crystal	space group	system	theory	frequency at 50% cumulative lattice thermal conductivity [1/cm]	frequency at 90% cumulative lattice thermal conductivity [1/cm]
Ba3Si6O9N4	P3	at 300 kelvin	r2SCAN meta-GGA	48	322
ordered AgIn0.5Ga0.5Te2	I-42m	at 300 kelvin	r2SCAN+rVV10	24	71
CaLa2S4	I-42d	at 600 K	r2SCAN meta-GGA	43	133
La3ONSe2	C2/m	at 300 kelvin	r2SCAN meta-GGA	46	128
Cs3Fe2F9	P63/mmc	at 300 K	r2SCAN+U	37	243
YSF	Pnma	at 300 kelvin	r2SCAN meta-GGA	59	192
In2Te5(I)	-	at 300 kelvin	r2SCAN+rVV10	26	66
Zr3O3N2	Cm	at 300 K	r2SCAN meta-GGA	69	202
InZn2SbO6	R3	at 600 kelvin	r2SCAN meta-GGA	63	189
Al3Pt2	P-3m1	at 600 kelvin	r2SCAN meta-GGA	56	111
NbO2F	Cc	at 300 K	r2SCAN meta-GGA	95	286
Fe2Fr3Cl9	P6_3/mmc	at 300 kelvin	r2SCAN+U+rVV10	18	47
InGaAlSb3	Imm2	at 600 K	r2SCAN+rVV10	33	81
NiO2	P6_3mc	at 600 kelvin	r2SCAN+U+rVV10	173	345
Pt2GeO6	C2/m	at 600 kelvin	r2SCAN+rVV10	85	200
Ca6SeS5	C2/m	at 600 K	r2SCAN meta-GGA	73	178
CaMgZnF6	P-31c	at 300 K	r2SCAN meta-GGA	65	189
SnCu3	Cmcm	at 300 kelvin	r2SCAN meta-GGA	53	150
Cr2PtO6	Pnnm	at 300 kelvin	r2SCAN+U	75	169
RuFeO4	P2_1/c	at 600 kelvin	r2SCAN+U	88	216
YSi2	P6/mmm	at 300 kelvin	r2SCAN meta-GGA	84	254
GeTeSe	P21/m	at 300 K	r2SCAN+rVV10	36	100
β-RuP4	P-1	at 300 kelvin	r2SCAN meta-GGA	97	181
IrF4	Fdd2	at 300 kelvin	r2SCAN meta-GGA	39	90